formula; space group; functional; result
L12 Fe3Pt; Pm-3m; DFT (r2SCAN); "volume of the conventional unit cell 52.55 Å³; number of atoms in the cell 4; volume per atom 13.14 Å³"
Cs4TiGeCl12; R-3m; r²SCAN+D3(BJ); volume of the conventional unit cell (hexagonal axes, Z = 3) 1593 Å³
B19 TiAu; Pmma; MACE-MPA-0 (machine-learned potential); "volume of the conventional unit cell 68.06 Å³; number of formula units Z 2"
AuInSn4; I-4m2; DFT (r2SCAN); "volume of the conventional unit cell 312.7 Å³; number of atoms in the cell 12; volume per atom 26.06 Å³"